DFT results

[r2SCAN+U+rVV10] orthorhombic C₄H₆FeO₆ (space group P2₁2₁2₁): mean electron mass = 17.00 electron masses
[r2SCAN+rVV10 with HSE06 band edges] tetragonal CaAl₂Te₄ (space group P4/nbm), F(Te): zero phonon line (hole capture at charge 0) = 1.64 eV, relaxation energy (hole capture at charge 0) = 0.98 eV, mean phonon energy (hole capture at charge 0) = 18 meV, lower bound on the Huang Rhys factor (hole capture at charge 0) = 55.7, classical barrier to nonradiative capture (hole capture at charge 0) = 0.11 eV, emission peak if radiative (hole capture at charge 0) = 0.66 eV
[r2SCAN+SOC] rhombohedral Pd₃Se₂ (space group R3), S(Se), 1 in every 14 substituted (remark: doubtful: it includes the strain energy of another functional's geometry): substitution energy = 0.09 eV
[r²SCAN] Cu2InAlSe4 (space group I-42m): elastic constant (C11) = 89.6 GPa, elastic constant (C12) = 58.4 GPa, elastic constant (C13) = 55.2 GPa, elastic constant (C33) = 88.0 GPa, elastic constant (C44) = 36.6 GPa, elastic constant (C66) = 39.5 GPa
[PBEsol against the same mixture relaxed again] DyFe3Co2 (space group P6/mmm), compare: mixture: energy in PBEsol above the mixture of its competing phases = -46 meV per atom
[r²SCAN] L12 Pt₃Cu (space group Pm3̄m): states at the Fermi level per eV per atom of its element (Pt 5d) = 0.78, states at the Fermi level per eV per atom of its element (Cu 3d) = 0.31
[r²SCAN] tetragonal Sc₅Mg₂Ni₂Au (space group P4/mbm): permittivity at 633 nm (ε1) = -3.9, permittivity at 633 nm (ε2) = 13
[r²SCAN] orthorhombic BaBe₂(BO₃)₂ (space group Fddd): elastic constant (C11) = 101 GPa, elastic constant (C12) = 36.9 GPa, elastic constant (C13) = 90.0 GPa, elastic constant (C22) = 198 GPa, elastic constant (C23) = 55.2 GPa, elastic constant (C33) = 300 GPa
[HSE06+SOC] Ba2ZrTiN4 (space group P4mm), holes: Seebeck coefficient at 900 K (doping 1e+18 per cm³) = 758 μV/K, Seebeck coefficient at 900 K (doping 1e+19 per cm³) = 560 μV/K, Seebeck coefficient at 900 K (doping 1e+20 per cm³) = 366 μV/K, Seebeck coefficient at 900 K (doping 1e+21 per cm³) = 188 μV/K
[HSE06+SOC] Cu2ZrTeSeS (space group C2/m), electrons: Seebeck coefficient at 600 K (doping 1e+18 per cm³) = -564 μV/K, Seebeck coefficient at 600 K (doping 1e+19 per cm³) = -380 μV/K, Seebeck coefficient at 600 K (doping 1e+20 per cm³) = -191 μV/K, Seebeck coefficient at 600 K (doping 1e+21 per cm³) = -41 μV/K
[r²SCAN] Na2TiSe3 (space group Imm2): mean electron mass = 2.05 electron masses
[r²SCAN] tetragonal PrFe₄B₄ (space group P4₂/n) (remark: metallic, and in good metals electrons carry most of the heat): bulk over shear modulus = 1.42, longitudinal sound speed = 6.65 km/s, transverse sound speed = 4.01 km/s, mean sound speed = 4.43 km/s, Debye temperature = 594 K, minimum lattice thermal conductivity = 1.7 W/(m K)
[r2SCAN+rVV10] triclinic K₂SnSe₃ (space group P1̄), at T = 300 K: median free path (heat carriers) = 10 nm, median speed (heat carriers) = 1.4 km/s, median lifetime (heat carriers) = 6.0 ps
[r²SCAN] monoclinic Sc₂NiSi₂ (space group C2/m): site moments (Ni) = 0.05 μB
[r2SCAN+rVV10] Os(0001)/calcite-type MgCO₃(101̄4) interface (remark: this method failed a lab check: a work of adhesion's change between two substrates): work of separation = 0.64 J/m², work of adhesion (at most twice the metal's surface energy) = 0.64 J/m², contact angle = 145 degrees
[GGA-PBEsol] tetragonal K₂HgSiTe₄ (space group P4₂/mcm), P4̄2m-ordered, unlike-pair fraction 0%: highest zone-centre vibration of the computed cell = 381.6 cm⁻¹, energy relative to the I-42m order = 53.55 meV/atom
[r2SCAN+rVV10] FrRb3Na2Bi2 (space group P3m1): calculated least direct gap = 0.24 eV, calculated band gap with spin-orbit coupling = 0.00 eV
[r²SCAN] tetragonal YHfPt₂ (space group P4/mmm): volume = 19.8 Å³ per atom
[GGA-PBEsol] tetragonal Bi₂O₂Te (space group I4/mmm), (110) plane strained biaxially by +1.6%: lowest optical phonon at the zone centre (negative if imaginary) = 35.39 cm⁻¹
[r²SCAN] La2Cu7Al3 (space group P2/m): interband ε2 (0.5 eV) = 95, interband ε2 (0.75 eV) = 59, interband ε2 (1 eV) = 38, interband ε2 (1.25 eV) = 26, interband ε2 (1.5 eV) = 19, interband ε2 (2 eV) = 11
[r²SCAN] tetragonal Dy₂MgGe₂ (space group P4/mbm): energy of formation = -0.88 eV per atom
[r²SCAN] La12Fe6Sn (space group Im-3): sizes of spin moments (with spin-orbit coupling, Fe) = 2.31 μB
[HSE06+SOC] Sr2ZnAsN (space group P21/m), holes: highest power factor over relaxation time (300 K) = 8.2 ×10¹⁰ W/(m K² s), highest power factor over relaxation time (600 K) = 22 ×10¹⁰ W/(m K² s), highest power factor over relaxation time (900 K) = 34 ×10¹⁰ W/(m K² s)
[r²SCAN] ZrTiAu4 (space group P4/mmm): calculated band gap = 0.00 eV
[HSE] monoclinic KCe₂Te₄Se₂ (space group C2/m): calculated band gap = 0.00 eV
[r2SCAN+rVV10] trigonal CsLiNbCl₆ (space group P3̄1c): hole mass (in the ab plane) = 15 m_e
[r²SCAN] tetragonal Zr₂Ni₂AlSb (space group I4̄2d): largest Pockels coefficient = 4.29 pm/V, largest n3r = 388 pm/V, largest n3r over the permittivity along the field = 14.9 pm/V
[r²SCAN] monoclinic Pd₃AgTe (space group P2₁/m): calculated band gap = 0.00 eV
[r²SCAN] cubic MgPuF₆ (space group Fm3̄m): electron density of states mass = 11 m_e, effective density of conduction states at 300 K = 9.1e+20 per cm³, distance to the next conduction band of its spin = 0.44 eV, distance to the conduction bottom of the other spin = 0.97 eV, hole mass = 26 m_e, hole density of states mass = 16 m_e
[MACE-MPA-0 (machine-learned potential)] tetragonal Fe₄Ni₂AlGa (space group P4̄m2): volume = 12.1 Å³ per atom
[r²SCAN] tetragonal Sr₂MnPt₃Sn₄ (space group P4̄m2): resistivity times mean free path along worst axis = 48.7 ×10⁻¹⁶ Ω m², spin polarisation of current = 16 %
[r2SCAN+rVV10 with HSE06 band edges] Fm-3m PbS(100) on P63/mmc WSe2(0001): valence offset (film less substrate) = 0.75 eV